Hg₃Te₂Se in #151 / r2SCAN+rVV10 / unit cell volume (18 atoms) 527.8 Å³
C40 tungsten silicide / PBEsol / unit cell volume 119.7 Å³ / number of atoms in the cell 9 / volume per atom 13.30 Å³
MgHgZn₂Te₄ in #8 / AM05 / unit cell volume 499.6 Å³ / number of formula units Z 2
CsSnCl₂Br in #8 / PBEsol+D3 / unit cell volume (10 atoms) 342.1 Å³ / volume per atom 34.21 Å³
PbPdPtO₆ in #146 / r2SCAN+rVV10 / unit cell volume (hexagonal axes) 326.4 Å³ / number of formula units Z 3
YRhB₂O₆ in #15 / r2SCAN / unit cell volume 367.6 Å³ / number of formula units Z 4
W₆PtRh in #123 / r2SCAN / unit cell volume (Z = 1) 124.3 Å³
BiRe₂O₆ in #15 / r2SCAN / unit cell volume 438.8 Å³ / number of atoms in the cell 36
NiFe in C2/c / PBEsol / unit cell volume 172.9 Å³ / number of atoms in the cell 16
Ba₂ScO₃F in #107 / r2SCAN / unit cell volume 232.7 Å³ / number of formula units Z 2
SrGa₂ (strontium digallide) in #191 / RPBE / unit cell volume (Z = 1) 82.58 Å³
IrSi₂ in #58 / HSE12s / unit cell volume 91.52 Å³ / number of formula units Z 2
NbCoGe in P63mc / MACE-MPA-0 (machine-learned potential) / unit cell volume 87.70 Å³ / number of atoms in the cell 6 / volume per atom 14.62 Å³
MoSiO₅ in #62 / r2SCAN+rVV10 / unit cell volume (Z = 4) 357.6 Å³
BaIrIn₄ in #51 / r2SCAN / unit cell volume 307.6 Å³ / number of atoms in the cell 12
Si in C2/m / PBE / unit cell volume 341.0 Å³ / number of atoms in the cell 16 / volume per atom 21.31 Å³
SrIn₂ in #129 / r2SCAN / unit cell volume (Z = 2) 188.2 Å³
Cs2AuI in P4/mmm / WC / unit cell volume (Z = 1) 163.5 Å³
V₃Fe₄Ga in #47 / MACE-MPA-0 (machine-learned potential) / unit cell volume (Z = 1) 95.01 Å³
gamma-indium(II) selenide in #160 / r2SCAN+D3(BJ)-ATM / unit cell volume (hexagonal axes) 357.0 Å³ / number of atoms in the cell 12
FeCoP in #62 / r2SCAN / unit cell volume 129.1 Å³ / number of formula units Z 4
BeZn₃Te₃S in #160 / r2SCAN / unit cell volume (hexagonal axes) 591.2 Å³ / number of atoms in the cell 24
Bi₂Mg₄O₉ in #165 / r2SCAN / unit cell volume (30 atoms) 344.4 Å³
LaScCu₂O₂Te₂ in #99 / MACE-MPA-0 (machine-learned potential) / unit cell volume 153.5 Å³ / number of atoms in the cell 8